First-principles data

DFT (r2SCAN) gives triclinic Ni2Pd6Cu3 (P-1, no. 2) a net spin moment of 0.27 μB/atom.
DFT (r2SCAN) predicts that Co3Ni4 (I4/mmm) (+2.4% uniaxial strain along [001], other dimensions held) has a net spin moment of 1.18 μB/atom.
DFT (r2SCAN) gives rhombohedral Fe5CoGa2 (R3m, no. 160) a net spin moment of 1.75 μB/atom.
DFT (r2SCAN) predicts that Ac4SbS3 (C2/m) has a net spin moment of 0.00 μB/atom.
DFT (r2SCAN) gives orthorhombic ZrTi2Au (Ama2, no. 40) a net spin moment of 0.00 μB/atom.
DFT (r2SCAN) predicts that the (110) surface of KFe2Se3 (Cmcm) (6.9 Å film) has a net spin moment of 0.83 μB/atom.
DFT (r2SCAN) gives tetragonal V6InSn (P4/mmm, no. 123) a net spin moment of 0.00 μB/atom.
DFT (r2SCAN) predicts that monoclinic CuGa2Si2N5 (Cc, no. 9) has a net spin moment of 0.00 μB/atom.
r2SCAN+rVV10 predicts that tetragonal LiMg4Cu4Ge4 (P-42m, no. 111) has a net spin moment of 0.00 μB/atom.
DFT (r2SCAN) gives monoclinic ThRuSi2 (P2_1/m, no. 11) a net spin moment of 0.00 μB/atom.
DFT (r2SCAN) predicts that GaS (R3m) has a net spin moment of 0.00 μB/atom.
DFT (LDA) gives tetragonal TiPt2Ni (P4/mmm, no. 123) (with the lattice vectors of ZrPt2Ni) a net spin moment of 0.00 μB/atom.
DFT (r2SCAN) predicts that Na3In3RhO8 (R-3m) has a net spin moment of 0.07 μB/atom.
r2SCAN+rVV10 gives tetragonal Cu2ZnBeTe4 (I-42m, no. 121) a net spin moment of 0.00 μB/atom.
DFT (r2SCAN) gives monoclinic Cr2GaGe (P2_1, no. 4) a net spin moment of 0.00 μB/atom.
r2SCAN+rVV10 predicts that monoclinic CuCd3Cl8 (C2/m, no. 12) has a net spin moment of 0.00 μB/atom.